LDA gives SnHg3Se2Te2 (Cmm2) (remark: doubtful: it relaxed to a cell whose proportions differ from the given one's by over 8%) a unit-cell volume of 465.7 Å³ and a number of atoms in the cell of 16.

MS-B86bl predicts that α-titanium has a unit-cell volume of 34.81 Å³ and a number of atoms in the cell of 2.

revTPSS predicts that NbRh₃ (Pm3̄m) has a unit-cell volume (4 atoms) of 57.12 Å³.

GGA-PBE gives La₃Tb₂Mg₃ (Pn3̄m) a unit-cell volume (16 atoms) of 497.4 Å³.

SevenNet-l3i5 (machine-learned potential) gives InGa₃O₆ (R3) a unit-cell volume (hexagonal axes, 30 atoms) of 324.3 Å³.

SevenNet-l3i5 (machine-learned potential) gives LaRhC2 (Amm2) a unit-cell volume (Z = 2) of 121.8 Å³.

r²SCAN gives BaPt₂Si₄ (I4/mmm) a unit-cell volume of 298.8 Å³ and a number of formula units Z of 2.

r²SCAN gives Na₂TlIn (F4̄3m) a unit-cell volume (16 atoms) of 405.8 Å³.